Crystal & System & Functional & Remark & Result \\
\hline
a-O$_{45.45}$Hf$_{18.18}$Si$_{18.18}$N$_{18.18}$ & interstitial Ag atom & hybrid DFT (HSE06) & this method missed its lab check in oxides; a learned potential made the glass & σ of the vertical level E − E$_V$ over sites, q = 0 → +1 0.39 eV; σ of the vertical level E − E$_V$ over sites, q = 0 → -1 0.09 eV; σ of the vertical level E − E$_V$ over sites, q = -1 → 0 0.51 eV \\
amorphous Ta2O5 & Fe on Ta's site & hybrid DFT (HSE06) & this method missed its lab check; a learned potential made the glass; often inside a band & σ of the vertical level E − E$_V$ over sites, q = -2 → -3 0.44 eV \\